compound, symmetry, method, result
Si, Ia-3, DFT (LDA), unit cell volume (16 atoms) 281.9 Å³; volume per atom 17.62 Å³
cesium calcium lanthanum chloride (CsCaLaCl6), No. 149, PET-MAD-S 1.6 (machine-learned potential), volume of the unit cell 342.8 Å³; number of atoms in the cell 9